crystal & space group & system & theory & result \\
\hline
Pt$_{2}$CoW & I4/mmm & antiferromagnetic order between adjacent (101) planes & SOGGA11 & calculated E$_{gap}$ 0.00 eV \\
AlZn7S5Te3 & P1 & close pair & DFT-PBEsol & lattice constant a 7.934 Å; b 7.901 Å; c lattice constant 13.75 Å; minimum distance between the two aluminum atoms 2.635 Å \\
Cr$_{8}$FeCo$_{2}$CuS$_{16}$ & R3m & - & r2SCAN shifted to the HSE06 gap & ordinary-ray index of refraction at a wavelength of 589 nm 3.05; refractive index along the c axis at 589 nm 3.47 \\
Rb3Mn2GeBr9 & P-3m1 & - & r2SCAN+U+rVV10 & ΔE$_{hull}$ 31 meV per atom; crystallographic density D$_{x}$ 4.12 g/cm^3 \\
V$_{2}$PdBaO$_{8}$ & P$\bar{3}$ & - & DFT-r2SCAN & ΔE$_{hull}$ 23 meV per atom; atomization energy per atom 5.41 eV/atom; crystallographic density D$_{x}$ 4.62 g/cm^3 \\
GdTe$_{3}$ & Cmcm & - & r2SCAN+rVV10 & cell volume per atom 30.3 Å^3/atom \\
Rh$_{4}$NiLa$_{2}$Sb$_{3}$ & P$\bar{4}$m2 & - & DFT-r2SCAN & D(E$_{F}$) 0.66 per eV per atom \\
BaRuO3 & Pn-3 & - & DFT-r2SCAN & shear elastic modulus 60 GPa; Young's modulus of elasticity 157 GPa \\